Calculations on Mg2Pd9As (P4/mmm) with DFT (r2SCAN) yield an unscreened plasma energy of the conduction electrons of 4.07 eV, a negative of the ratio of the real to the imaginary part of the permittivity at 633 nm of 0.26, a solar absorptance at zero transmittance of 35 %, a visible light transmission (VLT) through a 10 nm film of 19 %, a width of the energy range where the principal components of Re ε differ in sign of 0.00 eV and an average interband ε₂ between 800 and 2500 nm of 45. Calculations on MgZn2Sb2 (P-3m1) with DFT (r2SCAN) (remark: metallic, and in good metals electrons carry most of the heat) yield a K/G of 2.97, a speed of longitudinal sound waves of 3.69 km s⁻¹, a S-wave velocity V_S of 1.78 km s⁻¹, a Debye-averaged speed of sound of 2.00 km s⁻¹, a Debye temperature θ_D of 208 K and a minimum lattice thermal conductivity of 0.49 W/mK. Calculations on CsAg2TcBr8 (P-1) with r2SCAN+rVV10 yield a net magnetic moment μ of 0.00 μB/atom. Calculations on Ti3TaS8 (R-3m) with r2SCAN+rVV10 yield a Ti 3d orbital occupancy per atom of 2.7, a Ta 5d orbital occupancy per atom of 3.6, a S 3p orbital occupancy per atom of 4.5 and an occupied S 3p band center relative to the Fermi level of -3.48 eV. With r2SCAN+U, we obtain for Cu2SiO4 (Fddd) a formation energy per atom of -1.73 eV/atom. With r2SCAN+rVV10 with HSE06 band edges, we obtain for Rh2P(110) [Fm-3m] on a Ca2GeO4(010) [Pnma] substrate (remark: this method failed a lab check: a barrier's change between two metals on one substrate) an electron injection barrier of 1.88 eV and a hole injection barrier of 3.58 eV. Calculations on C2H5ClN6PbS (P21/c) with r2SCAN+rVV10 yield a ⟨q_Bader⟩(Pb) of 1.29 e, a ⟨q_Bader⟩(C) of 1.20 e, a ⟨q_Bader⟩(N) of -0.83 e, a ⟨q_Bader⟩(H) of 0.44 e, a ⟨q_Bader⟩(S) of -0.14 e and a ⟨q_Bader⟩(Cl) of -0.75 e. Calculations on chalcostibite copper antimony disulphide with r2SCAN + spin-orbit coupling (remark: The undoped crystal's own electrons and holes change the coefficient by 10 μV/K or more up to 10¹⁹ per cm³ at 900 K, and the second set's often at heavier doping and lower temperature too. Those values, of which some even have their sign reversed, hang on the gap, and on giving electrons and holes the same relaxation time. r2SCAN usually makes a gap too narrow) yield an undoped conductivity σ along lattice vector a divided by scattering time τ at 600 K of 0.0014 ×10¹⁸ per Ω m s, an undoped conductivity σ along lattice vector a divided by scattering time τ at 900 K of 0.062 ×10¹⁸ per Ω m s, an undoped electrical conductivity over relaxation time along the b axis at 600 K of 0.0021 ×10¹⁸ per Ω m s, an undoped electrical conductivity over relaxation time along the b axis at 900 K of 0.096 ×10¹⁸ per Ω m s, a σ_cc/τ at zero doping and T = 600 K of 0.00056 ×10¹⁸ per Ω m s and a σ_cc/τ at zero doping and T = 900 K of 0.021 ×10¹⁸ per Ω m s.